r²SCAN+rVV10 run on Cs5S2F (C2/c) finished: incompressibility = 17 GPa
r2SCAN meta-GGA run on SnZnRb2Te4 (I-42m), with the lattice vectors of Rb2ZnGeTe4 finished: lowest zone-center optical phonon frequency (negative if imaginary) = 47.80 cm-1
GGA-PBEsol run on Mg2Rh6Ca3Sr (R3m) finished: formation energy per atom = -0.32 eV atom⁻¹
HSEsol run on SnCoCuSe4 (Imma) finished: calculated band gap E_g = 0.67 eV
r²SCAN+rVV10 with HSE06 band edges run on single-layer h-BN supported on TaSe2 finished: Schottky barrier to the conduction band = 4.425 eV, Schottky barrier to the valence band = 1.196 eV
r²SCAN+rVV10 run on WVN3 (Pca2_1) finished: volumetric mass density = 9.62 g/cm³, energy above the convex hull of competing phases = 88 meV atom⁻¹, cohesive energy = 6.35 eV atom⁻¹
r²SCAN+rVV10 run on diindium pentatelluride(II) finished: calculated rate of change of the minimum vertical gap with the natural logarithm of volume = 2.48 eV, bulk modulus = 18.4 GPa
r²SCAN with spin–orbit coupling run on Na2RbCsI4 (P2/m) finished: r2SCAN band gap with spin-orbit coupling = 3.99 eV
r2SCAN meta-GGA run on PbAu3Ag (C2/c) (remark: doubtful: it relaxed to a cell whose proportions differ from the given one's by over 8%) finished: lowest zone-center optical phonon frequency (negative if imaginary) = 20.68 cm-1
r2SCAN meta-GGA run on Sn2NiSrGe (I4mm) finished: DOS at E_F with SOC = 0.30 per eV per atom
r2SCAN meta-GGA run on Al5Cu (P-3m1), with the lattice vectors of AgAl5 finished: mean nearest-neighbour (NN) spacing = 2.743 Å, Cu-site bond length averaged over the 12 nearest neighbours = 2.743 Å
r2SCAN meta-GGA run on Au4Pd5Mg4 (I4/m) finished: real part of the dielectric constant at a wavelength of 633 nm = -10, imaginary part of the dielectric function at 633 nm = 15